First-principles data

Crystal  Symmetry  System  lab value  Theory  Remark  Formation energy [eV/atom]
In3Zr2HfMg6  C2/m  -  -  HSE06  -  -0.21
Rb4HCl2Br  P2/m  -  -  PBEsol  -  -1.49
ZrPt7  Fm-3m  -  -  HSE06  -  -0.58
Co2Ru2NbAl  Imm2  -  -  PBEsol  -  -0.15
Cu7Rb4Se7  C222_1  -  -  r2SCAN+rVV10  -  -0.54
cubic cobalt diselenide  Pa-3  -  formation enthalpy -105.5 kJ/mol (298.15 K, selected mean of calorimetric and electrochemical cell values)  r²SCAN  -  -0.33
CuCo  P-3m1  -  -  HSE06  -  0.04
Ca5TeSe4  I4/m  -  -  r2SCAN+rVV10  -  -2.23
rocksalt hafnium nitride  Fm-3m  -  formation enthalpy -88.24 kcal/mol (cubic)  vdW-DF3-opt2  -  -1.93
Ni4ZrHf2As4  I-42m  -  -  r²SCAN  -  -0.79
Na2AgNiF6  P21/c  -  -  r2SCAN+U  -  -2.29
Cs3AcAs2O8  P-3m1  -  -  r²SCAN  -  -2.19
Ni3Ce  P6_3/mmc  -  -  r²SCAN  -  -0.33
Ag12Te6Se  R-3  -  -  r²SCAN  -  -0.06
Fe2Na4O5  P2_1/c  -  -  r2SCAN+U  -  -1.72
Zr2Cu3Ga  R-3m  -  -  HSE06  doubtful: it includes the strain energy of another functional's geometry  -0.27
BiLa4As2Te  P2/m  -  -  HSE06  -  -1.73
NbAsO4  P2_1/c  spin-unpolarized  -  r2SCAN+rVV10  -  -2.23
C34H28Cl4Cu2N2O8  P-1  -  -  r2SCAN+rVV10  -  -0.24
Pd2NpGe2  I4/mmm  -  -  r²SCAN  -  -0.71
Sr4BaTe5  I4/mmm  -  -  r2SCAN+rVV10  -  -2.04
MnCo3Fe4B4  Amm2  -  -  PBEsol  -  -0.36
Ga8Co4Sc  I4/mmm  -  -  r²SCAN  -  -0.27
Nb6FeIr  Pm-3  -  -  r²SCAN  -  -0.24
calcite-type aluminum orthoborate  -  -  -  HSE06  -  -2.83
NbZrSr2O6  C2/m  -  -  r²SCAN  -  -3.31
BeIr4B2P  I4/mcm  -  -  PBEsol  -  -0.23
SrLaPt2P2  P63/mmc  -  -  r²SCAN  -  -1.41
CdCuCsCl6  P312  -  -  r2SCAN+rVV10  -  -1.25
Ga5AsSb4  I-4m2  -  -  r²SCAN  -  -0.25
Yb2CdS4  Fd-3m  -  -  revPBE  -  -1.30
ZrY2N2S2  Pnma  -  -  r2SCAN+rVV10  -  -2.18